First-principles data

- La2O3 (01-11) [P-3m1] covered by Mo2C (101) [Pbcn]: r²SCAN+rVV10 (remark: this method failed a lab check: work of separation) ideal work of separation (W_sep) 1.90 J/m^2
- BiSb3Te6 [Cm, No. 8], free carriers (electrons): r²SCAN + SOC (remark: The undoped crystal's own electrons and holes change the coefficient by 10 μV/K or more up to 10¹⁸ per cm³ at 300 K, up to 10¹⁹ at 600 K and up to 10²⁰ at 900 K, and the second set's often at heavier doping and lower temperature too. Those values, of which some even have their sign reversed, hang on the gap, and on giving electrons and holes the same relaxation time. r2SCAN usually makes a gap too narrow. HSE06 gives these bands a gap of 0.12 eV) S (600 K, doping 1e+18 cm⁻³) 36 uV/K, S (600 K, doping 1e+19 cm⁻³) -46 uV/K, S (600 K, doping 1e+20 cm⁻³) -101 uV/K, S (600 K, doping 1e+21 cm⁻³) -59 uV/K
- Cr2OSe [P2_1/m, No. 11]: r²SCAN and HSE06 static εr 12.2
- Zn2VSe4 [I-4, No. 82]: optPBE-vdW reflectivity R(λ = 589 nm) 35.16 %, refractive index at 589 nm 3.714, extinction coefficient at 589 nm 0.830, refractive index at 193 nm 2.006, extinction coefficient at 193 nm 1.610
- Fe6Co [C2/m, No. 12]: r²SCAN + SOC orbital moment μL of Co for b-axis magnetisation 0.062 μ_B
- NbVCo2Sb2 [P-4m2, No. 115]: r2SCAN V/N 17.1 Å3/atom
- Na2Hg2GeSn [P-6m2, No. 187]: r2SCAN E_f -0.11 eV per atom
- TaVGeC [P-6m2, No. 187]: r2SCAN V/N 13.0 Å3/atom
- IrVI6 [P-31m]: r²SCAN+U+rVV10 n(Ir 5d) per atom summed over filled states 7.8, Ir 5d-band center vs. VBM (occupied states) -2.50 eV, n(V 3d) per atom summed over filled states 3.6, V 3d-band center vs. VBM (occupied states) -1.90 eV, n(I 5p) per atom summed over filled states 5.2, I 5p-band center vs. VBM (occupied states) -2.30 eV
- YN (100) [Fm-3m] on an AgAlTe2 (110) [I-42d] substrate: r²SCAN+rVV10 with HSE06 band edges barrier height for holes going from YN to AgAlTe2 -0.33 eV, barrier height for electrons going from AgAlTe2 to YN -1.23 eV
- SrMoN3 [P1, No. 1]: r2SCAN n(Mo 4d) per atom summed over filled states 3.9, Mo 4d-band center vs. VBM (occupied states) -4.13 eV, n(N 2p) per atom summed over filled states 4.0, N 2p-band center vs. VBM (occupied states) -3.28 eV
- AgP2 [P2_1/c, No. 14]: HSE06 computed E_gap 1.23 eV
- Mo3Ni [Cmmm, No. 65]: EAM (force field) (remark: doubtful: it relaxed to a cell whose proportions differ from the given one's by over 8%) bulk modulus K 198 GPa
- AgGaTe2 (103) [I-42d] on a MoSe2 (0001) [P6_3/mmc] substrate: r²SCAN+rVV10 with HSE06 band edges barrier height for holes going from AgGaTe2 to MoSe2 0.29 eV, barrier height for electrons going from MoSe2 to AgGaTe2 -0.05 eV
- Rb3NaSi4 [P2_1/c, No. 14]: r2SCAN V/N 33.4 Å3/atom
- Sr2ZnRhO6 [I4/m, No. 87]: r2SCAN Néel temperature TN 45 K, mean-field ordering temperature 75 K, θCW -157 K, energy span of the magnon dispersion 22 meV, maximum magnon propagation speed 13 km s⁻¹, spin-wave velocity along the slowest direction 5.3 km s⁻¹
- Mn3FeBC3 [Pm, No. 6]: LDA (remark: doubtful: it includes the strain energy of another functional's geometry) E_f 0.10 eV per atom
- Cu2MgSiTeSe3 [Cm, No. 8], N replacing Se, Wyckoff site 2a, x = 0.89, y = 0, z = 0.74: r²SCAN with HSE06 band edges (remark: further charges may be stable) acceptor ionization energy (−/0) 0.51 eV, (−/0) acceptor level below the conduction band 1.26 eV
- ZnInSb [Pnma, No. 62]: r²SCAN+rVV10 N_3d(EF) of Zn in states/(eV·Zn atom) 0.003, N_5s(EF) of In in states/(eV·In atom) 0.025, N_5p(EF) of In in states/(eV·In atom) 0.072, N_5s(EF) of Sb in states/(eV·Sb atom) 0.012, N_5p(EF) of Sb in states/(eV·Sb atom) 0.099
- Ta5V2 [R-3m, No. 166]: r2SCAN V/N 16.8 Å3/atom
- (11-20) Rb3NaCr2O8 surface [P-3m1, No. 164], nonmagnetic calculation: r2SCAN valence band maximum below the vacuum level 6.56 eV
- InPuO4(OH)2 [P-1, No. 2]: r²SCAN+U largest local spin moment inside an integration sphere 1.04 μ_B
- (111) half-Heusler ThPtSn surface: r2SCAN E_surf 1.49 J/m^2
- Sm2(CN2)3 [C2/m, No. 12]: r2SCAN Frohlich constant for electrons 2.71, electron polaron binding energy 146 meV, electron polaron mass 1.7 mₑ, Frohlich coupling strength for holes 4.14, Eb (hole polaron) 227 meV, mean LO phonon frequency ωLO 54 meV
- In2GaAs3 [I-4m2, No. 119], hole carriers: r²SCAN + SOC (remark: The undoped crystal's own electrons and holes change the coefficient by 10 μV/K or more up to 10¹⁹ per cm³ at 600 K and up to 10¹⁹ at 900 K, and the second set's often at heavier doping and lower temperature too. Those values, of which some even have their sign reversed, hang on the gap, and on giving electrons and holes the same relaxation time. r2SCAN usually makes a gap too narrow. HSE06 gives these bands a gap of 0.49 eV) (S²σ/τ)_max at T = 300 K 7.9 ×10¹⁰ W/(m K² s), (S²σ/τ)_max at T = 600 K 27 ×10¹⁰ W/(m K² s), (S²σ/τ)_max at T = 900 K 50 ×10¹⁰ W/(m K² s)
- Cd3SiO5 [P4/nmm, No. 129]: r2SCAN Cd-projected mean phonon frequency 122 cm⁻¹, Si-projected mean phonon frequency 581 cm⁻¹, O-projected mean phonon frequency 440 cm⁻¹
- Mg2SnGeO6 [C2/m, No. 12], m/n superlattice, m = 1, n = 1: r2SCAN mass density 5.585 g/cc, average distance from each atom to its closest neighbor 1.980 Å, lattice parameter a 9.556 Å, b-axis length 2.908 Å, lattice constant c 7.209 Å, angle between the a and c axes of the conventional cell 94.12 °
- CsNa3U4Mo2O20 [P-1, No. 2]: r2SCAN mean Cs Bader volume 38.2 Å³, mean Na Bader volume 9.2 Å³, mean U Bader volume 14.3 Å³, mean Mo Bader volume 10.5 Å³, mean O Bader volume 16.8 Å³
- MgTi2Ta [P4/mmm, No. 123]: r2SCAN closest Ti–Ta contact distance 2.79 Å, closest Mg–Ti contact distance 3.02 Å
- Na9FeMo6O24 [R-3, No. 148]: r²SCAN+U in-plane (ab) hole effective mass 22 mₑ, hole effective mass along c 14 mₑ
- Rb2InGaF6 [R-3, No. 148]: r²SCAN shifted to the HSE06 gap direct absorption edge (α = 1 μm⁻¹) 4.91 eV, computed blueshift of the absorption onset from the bandgap 0.33 eV, direct absorption edge (α = 10 μm⁻¹) 4.98 eV, direct absorption coefficient at 589 nm 0.00 per μm, ideal solar cell efficiency for a 0.5 μm thick absorber with direct absorption only 0.0 %
- Ag2MnTi2S6 [P-31m]: r2SCAN E above hull 30 meV per atom, cohesive energy of the solid 4.30 eV per atom, mass density 4.41 g/cc